Simulation summary

When L21 Ni2VGa is calculated with RPBE, the formation energy is -0.27 eV/atom.
When BaCu2GaSe4 (I-42m, No. 121) is calculated with r2SCAN meta-GGA, the formation energy is -0.88 eV/atom.